Simulation summary

| crystal | space group | theory | result |
|---|---|---|---|
| Pb16PdZr3Ti12O48 | P4mm | r2SCANh | unit cell volume 1042 Å³; number of atoms in the cell 80 |
| NbRuPtAl | P4mm | r2SCAN | unit cell volume 59.67 Å³; number of formula units Z 1; volume per atom 14.92 Å³ |
| Cd2Be2S3Se | R3m | MACE-MPA-0 (machine-learned potential) | unit cell volume (hexagonal axes) 500.6 Å³; number of formula units Z 3; volume per atom 20.86 Å³ |
| Ir7Sn | Fm-3m | r2SCAN | unit cell volume 473.0 Å³; number of atoms in the cell 32 |
| SrAg2NpBr8 | P-1 | r2SCAN+rVV10 | unit cell volume (Z = 1) 380.5 Å³; volume per atom 31.71 Å³ |
| Hg2In8SnSe3S13 | R3m | r2SCAN | unit cell volume (hexagonal axes) 1952 Å³; number of formula units Z 3; volume per atom 24.10 Å³ |
| MnMoCl6 | R-3 | r2SCAN+rVV10 | unit cell volume (hexagonal axes) 531.4 Å³; number of atoms in the cell 24 |
| MgNiP2O7 | P1 | r2SCAN+U | unit cell volume (33 atoms) 350.8 Å³ |